Simulation summary

Calculations on D019 WCo3 (P63/mmc) (-3% biaxial strain in the (0001) plane) with PBEsol yield a magnetization M of 0.15 μB/atom.

With r²SCAN, we obtain for KHPO3F (P21) a stiffness matrix element C44 of 8.7 GPa, a stiffness matrix element C55 of 10.6 GPa, a stiffness matrix element C66 of 6.3 GPa, a stiffness matrix element C15 of -4.5 GPa, a stiffness matrix element C25 of -0.1 GPa and a stiffness matrix element C35 of -6.0 GPa.

With r2SCAN+rVV10, we obtain for Mn2(NH3)(NH2)N (P-1) a density ρ of 3.17 g/cm^3, an energy above the convex hull of competing phases of 95 meV/atom and a cohesive energy of 3.66 eV per atom.

With PBEsol, we obtain for BaAlGaTe4 (P-42m) (remark: doubtful) a relative permittivity ε_r (electronic contribution, averaged over directions) of 8.258 and a static refractive index n(0) averaged over directions of 2.874.

With r²SCAN, we obtain for Fe3Ni4Pd (Pmma) a site-projected magnetic moment of Pd of 0.30 μB.

With r²SCAN, we obtain for TiNbRhIr (I-4m2) an Im ε_inter at ħω = 3 eV of 25 and an Im ε_inter at ħω = 5 eV of 14.

Calculations on Bi4O4Se3 (Amm2) with r²SCAN yield an effective mass of electrons of 0.46 m0.

With N12, we obtain for an In_Ge center in La2Rh3Ge (R-3m) (1 of 4 replaced) (remark: doubtful: it includes the strain energy of another functional's geometry) a substitutional energy of 1.08 eV.